(001)-oriented K2NiF4-type K₂MnF₄ surface, terminated by F over K
functional: r2SCAN+U
outward relaxation of surface F atoms relative to the slab center: -0.01 Å